## In2CuAgSe4(100) surface (I-42m, #121), 8.9 Å thick
r2SCAN meta-GGA results
surface energy σ: 0.82 J/m²

## C7H5MnNO5 (P21/c)
r2SCAN+rVV10 results
per-atom electron population of the occupied N(2p) states: 3.3
barycentre of the filled part of the N 2p band referenced to the valence band edge Ev: -5.25 eV
per-atom electron population of the occupied H(1s) states: 0.5
barycentre of the filled part of the H 1s band referenced to the valence band edge Ev: -7.40 eV
per-atom electron population of the occupied Mn(3d) states: 5.2
barycentre of the filled part of the Mn 3d band referenced to the valence band edge Ev: -1.74 eV

## F-43m indium arsenide (110) on top of Pnma molybdenum trioxide (100), lattice match 2
r2SCAN+rVV10 with HSE06 band edges results
valence band offset ΔEv (positive if lower in MoO3): 1.99 eV
conduction band offset ΔEc (positive if lower in MoO3): -0.923 eV

## SrPd2Sb (Pnma), (100) surface, 11.6 Å film
r2SCAN+SOC results
remark: doubtful: it includes the strain energy of another functional's geometry
surface energy σ: 0.99 J/m²

## θ-Al2O3 (C2/m), Ga on Al's site, site 4i at 0.09 0 0.3, in the growth that favours it most
r2SCAN with HSE06 band edges results
formation energy at the VBM for charge state 0: 0.11 eV
formation energy at the VBM for charge state -1: 6.90 eV
formation energy at the VBM for charge state -2: 13.80 eV

## Hf3Zr2C2 (P3m1)
r2SCAN meta-GGA results
transport spin polarization (negative if minority spins dominate): 0.00 %
minimum plasma frequency over all directions: 0.96 eV
free-carrier plasma frequency along the direction where it is highest: 3.30 eV
resistivity–MFP product: 22.9 10⁻¹⁶ Ω m²
ρλ figure of merit along the optimum axis: 16.1 10⁻¹⁶ Ω m²
ρ × λ (worst-case axis): 156.8 10⁻¹⁶ Ω m²

## Ni4Sr2GeSi (P-3m1, #164)
r2SCAN meta-GGA results
product of resistivity and electron mean free path along the least favourable axis: 105 ×10⁻¹⁶ Ω m²

## RuNbO5 (Cc)
r2SCAN+rVV10 results
magnetic moment: 0.00 μB per atom

## hafnon (HfSiO4), complex formed by an O vacancy defect and H in an interstitial position
HSE06 hybrid DFT results
remark: the atom fills the vacancy
metastable ε(+2/+1) − Ev: 0.22 eV
metastable Ec − ε(+2/+1): 7.02 eV
metastable ε(+1/0) − Ev: 5.98 eV
metastable Ec − ε(+1/0): 1.26 eV

## InTa4SiC2 (P-6m2, #187)
r2SCAN meta-GGA results
λ at the reflectance dip: 400 nm
reflectivity at the dip: 45 %

## okayamalite (Ca2SiB2O7), H in an interstitial position, defect formation energy minimized over growth conditions
r2SCAN with HSE06 band edges results
formation energy at the VBM for charge state +1: -1.86 eV
formation energy at the VBM for charge state -1: 6.68 eV

## CuSrP2O7 (P2_1/c, #14), for T = 600 K
r2SCAN meta-GGA results
lattice thermal conductivity along the a axis: 1.2 W/(m K)
κL along b: 1.8 W/(m K)
LTC along the c-axis: 1.6 W/(m K)

## YSc3O6 (P21/m), (30-1) surface
r2SCAN meta-GGA results
surface energy σ: 1.20 J/m²

## MoVTa3Se10 (R3m, #160)
r2SCAN+rVV10 results
DOS at EF: 0.32 per eV per atom

## Ac2PmK3S6 (C2/m, #12)
r2SCAN+rVV10 results
electron effective mass m*: 0.61 m0

## RbKLi2Se2 (P4mm), -3% biaxial strain in the (110) plane
DFT (PBEsol) results
E_strain: 8.973 meV atom⁻¹
mean in-plane normal stress in the tension-positive convention: -1.989 GPa

## Ni5Pt6Zn (Immm)
r2SCAN meta-GGA results
μ_0M_s: 0.48 T
Fermi-level spin polarization: -60 %

## orthorhombic Ba2SiO4
r2SCAN meta-GGA results
electronic part of the relative permittivity (εel): 3.35
frequency of the lowest-lying optic mode at the zone centre: 48 cm⁻¹
maximum phonon frequency ω_max at Γ (with NAC): 979 cm⁻¹

## MoW2TaB4 (Pmm2, #25)
r2SCAN meta-GGA results
orbital-resolved DOS at EF for Ta 5d (eV⁻¹ per Ta atom): 0.47
orbital-resolved DOS at EF for W 5d (eV⁻¹ per W atom): 0.55
orbital-resolved DOS at EF for Mo 4d (eV⁻¹ per Mo atom): 0.64
orbital-resolved DOS at EF for B 2p (eV⁻¹ per B atom): 0.080

## Sc2BaAs2O (P4/mmm, #123)
r2SCAN meta-GGA results
Ba-site Vzz: 0.59 ×10²¹ V/m²
Ba-site field-gradient asymmetry parameter: 0.00
unsigned quadrupole coupling constant (QCC) of Ba: 3.38 MHz
highest nuclear quadrupole resonance frequency of barium: 1.69 MHz
Sc-site Vzz: -4.02 ×10²¹ V/m²
Sc-site field-gradient asymmetry parameter: 0.75

## K2Cs2OAt2 (I4/mmm, #139)
PET-MAD-S 1.6+D3(BJ) (machine-learned potential) results
minimum optical phonon frequency ω_min at the Γ point (imaginary modes negative): 28.19 cm⁻¹

## In2ZnMg3 (P4/mmm, #123)
rMS-RPBEl results
density of electronic states g(E) within roughly 0.2 eV on either side of the Fermi level: 0.397 states/eV per atom

## CeTl2S2Br2 (I4/mmm, #139)
r2SCAN+rVV10 results
minimum Ce–S interatomic distance: 2.65 angstrom
minimum Ce–Br interatomic distance: 2.84 angstrom
minimum Tl–Br interatomic distance: 3.34 angstrom

## Si-N-O glass (40 at.% N and 20 at.% O, balance Si), Si-site Ge, mean value for the sites sampled
HSE06 hybrid DFT results
remark: this method failed its lab check in oxides; a learned potential made the glass
ε(0/-1) − Ev: 3.92 eV
Ec − ε(0/-1): 0.77 eV
ε(-1/-2) − Ev: 2.91 eV
Ec − ε(-1/-2): 1.78 eV
ε(0/-2) − Ev: 3.41 eV
Ec − ε(0/-2): 1.27 eV